{"compound": "SbSc3Te3", "space_group": "Pmmm, no. 47", "method": "the RPA on formation and cohesion (on r2SCAN's orbitals)", "ACFDT-RPA formation energy [eV/atom]": -1.26, "RPA atomization energy per atom [eV/atom]": 4.28}